[DFT (PBEsol)] Au3AgBi2 (I4/mmm, tetragonal): conventional cell volume = 278.9 Å³, number of formula units Z = 2
[r2SCAN meta-GGA] MgHg8 (I4/mmm, tetragonal): unit cell volume (Z = 2) = 439.1 Å³
[r2SCAN meta-GGA] RbDyO2 (R-3m, rhombohedral): unit cell volume (hexagonal axes) = 204.7 Å³, number of atoms in the cell = 12
[DFT (PBEsol)] CuPt-ordered Ga2AsSb (R3m): unit cell volume (hexagonal axes) = 307.8 Å³, number of formula units Z = 3
[r2SCAN meta-GGA] Pu2SeF4 (R-3m): cell volume (hexagonal axes, 21 atoms) = 334.1 Å³, volume per atom = 15.91 Å³
[HSE12s] PbCr2O6 (P-31m): volume of the conventional unit cell = 104.9 Å³, number of formula units Z = 1
[r2SCAN meta-GGA] SrAl2SiO3N2 (P212121, orthorhombic): unit cell volume (36 atoms) = 450.0 Å³
[r2SCAN meta-GGA] elemental tin (R-3, rhombohedral): volume of the conventional unit cell (hexagonal axes, 24 atoms) = 755.5 Å³, volume per atom = 31.48 Å³
[DFT (PBE)] HfNbW2C3 (R3m, rhombohedral): volume of the unit cell (hexagonal axes) = 259.0 Å³, number of atoms in the cell = 21
[rev-vdW-DF2] Mo2SeTe3 (P-6m2): volume of the conventional unit cell = 288.8 Å³, number of formula units Z = 2
[r²SCAN+rVV10] HgCd2SeS2 (Cmc21): unit-cell volume = 631.0 Å³, number of formula units Z = 4, volume per atom = 26.29 Å³
[PBEsol+D3(BJ)] CsZn4P3 (P4/mmm, tetragonal): cell volume (Z = 1) = 156.1 Å³, volume per atom = 19.52 Å³
[rigid-ion Morse (force field)] Ba3SrZr4O12 (Pm, monoclinic) (remark: doubtful): unit cell volume = 293.6 Å³, number of formula units Z = 1
[rVV10] tungsten(IV) sulfide (Pnma, orthorhombic): volume of the unit cell = 228.9 Å³, number of atoms in the cell = 12
[DFT (PBEsol)] TiO2-II (Pbcn): conventional cell volume = 121.8 Å³, number of atoms in the cell = 12
[HSEsol] lautite (CuAsS) (Pnma, orthorhombic): cell volume V (Z = 4) = 227.3 Å³